scattering in proportion to the density of states in r²SCAN with spin-orbit coupling predicts that Bi2PoTe2 in C2/m, #12 (temperature: 300, doping: 20) has a Seebeck coefficient α with DOS-proportional scattering at an n-type carrier density of 10²⁰ cm⁻³ and 300 K of -18 uV/K and a p-type Seebeck coefficient S (10²⁰ cm⁻³, 300 K, DOS-proportional scattering) of 8 uV/K.